Calculated properties

Compound  Symmetry  Functional  Result
Zr3SiO8  P4/mmm  DFT-r2SCAN  unit cell volume (Z = 1) 123.4 Å³
La$_{3}$CTe$_{2}$  C2/c, #15  r2SCAN+rVV10  unit cell volume 711.8 Å³; number of formula units Z 4; volume per atom 29.66 Å³
Si$_{5}$Ge  I$\bar{4}$m2, #119  DFT-r2SCAN  unit cell volume (Z = 2) 246.0 Å³
BaIn  P63/mmc  r2SCAN+rVV10  unit cell volume 378.4 Å³; number of formula units Z 4
Al$_{2}$Te$_{3}$  Imm2, #44  DFT-r2SCAN  unit cell volume (10 atoms) 327.2 Å³
LiNaSe$_{2}$  P6$_{3}$/mmc, #194  PET-OMAD-S (machine-learned potential)  unit cell volume 172.7 Å³; number of atoms in the cell 8
NiCdGe8  C222  DFT-PBEsol  unit cell volume (20 atoms) 360.7 Å³
ZrSe$_{2}$  R3m, #160  vdW-DF2  unit cell volume (hexagonal axes, Z = 3) 256.3 Å³; volume per atom 28.47 Å³
Ir$_{3}$Rh$_{3}$V$_{2}$  P$\bar{6}$m2, #187  r2SCAN+SOC  unit cell volume (Z = 1) 108.8 Å³
Pu$_{2}$BrCl$_{4}$  R$\bar{3}$m, #166  r2SCAN+rVV10  unit cell volume (hexagonal axes, Z = 3) 605.0 Å³; volume per atom 28.81 Å³
Tl$_{3}$SbS$_{3}$  Cm, #8  DFT (LDA)  unit cell volume (Z = 2) 404.4 Å³
MnB  Cmcm  r2SCAN+rVV10  unit cell volume (Z = 4) 66.34 Å³
BiMgSrH  P$\bar{3}$m1, #164  DFT-r2SCAN  unit cell volume (8 atoms) 204.4 Å³
TiSTe  P$\bar{6}$m2, #187  DFT (LDA)  unit cell volume (6 atoms) 126.7 Å³
TaNb$_{4}$C$_{2}$N$_{3}$  P$\bar{6}$m2, #187  HSEsol  unit cell volume (Z = 1) 107.5 Å³
Ti6InPb  Pm-3  DFT-r2SCAN  unit cell volume 145.6 Å³; number of formula units Z 1